Simulation summary

MgGa2O4 (R3m) was studied in PET-OMat-S (machine-learned potential), where its unit cell volume (hexagonal axes, Z = 6) equals 449.5 Å³ and its volume per atom equals 10.70 Å³.

Within r2SCAN+U+rVV10, Cs3YAl2V8Si14O46 (P1) is found to have a cell volume V of 1204 Å³ and a number of atoms in the cell of 74.

Within r2SCAN+rVV10, ZnInGaO4 (R3m) is found to have a cell volume (hexagonal axes) of 242.6 Å³ and a number of atoms in the cell of 21.

CsRbCl2 (Fm-3m) was studied in DFT (PBE), where its conventional cell volume (16 atoms) equals 557.8 Å³ and its volume per atom equals 34.86 Å³.